First-principles data

We ran r2SCAN and r2SCAN+rVV10 on Cs2Hg3I8·H2O (Cm) and found that its low-frequency dielectric constant is 9.1. When a small hole polaron in wurtzite InSb (P6_3mc) is calculated with r2SCAN+rVV10 (remark: no self-trapped carrier was found), the trapping energy E_trap is 0.00 eV. We ran PBEsol0 on Ba3Hf2PbO9 (P-3m1) and found that its lowest optical-branch frequency at the BZ center (negative for an imaginary mode) is 85.06 cm-1. When CaCu2HfS4 (I222) (at p = 3 GPa) is calculated with r²SCAN, the absorption edge at α = 10 μm⁻¹ is 1.974 eV, the reflectivity at 589 nm is 32.77 %, the index of refraction n for 589 nm light is 3.533, the extinction coefficient κ (λ = 589 nm) is 0.686, the index of refraction n for 193 nm light is 1.935 and the extinction coefficient κ (λ = 193 nm) is 1.945. We ran r²SCAN on rhombohedral Ba2BiSbO6 (biaxially strained by +1% in the (0001) plane, cell otherwise fixed) and found that its median optical transition energy is 7.371 eV, its elastic strain energy is 2.616 meV atom⁻¹ and its mean in-plane stress (negative in compression) is 3.000 GPa. We ran r²SCAN on Sr2HfGeO6 (P4/mmm) and found that its oxygen 2p occupation number per atom is 5.1 and its band center ε_2p − E_VBM of occupied O states is -2.14 eV. When ZrTiAsP (P63mc) is calculated with r²SCAN, the bulk modulus K is 135 GPa. We ran r²SCAN on Ge2ON2 (Cmc21) (at 600 K) and found that its frequency at which the normalised accumulated lattice thermal conductivity for 100 nm crystallites reaches 50% is 107 cm-1 and its frequency at which the normalised accumulated lattice thermal conductivity for 100 nm crystallites reaches 90% is 244 cm-1.